First-principles data

DFT-LDA run on CuSbTe2 (R3m) finished: conventional cell volume (hexagonal axes, Z = 3) = 364.1 Å³, volume per atom = 30.34 Å³